DFT results

At the BLYP level, a neutral missing O atom in YAlO2S in P4mm (40-atom cell, from the pure elements) (remark: doubtful: it includes the strain energy of another functional's geometry) shows a formation energy E_f of 6.19 eV.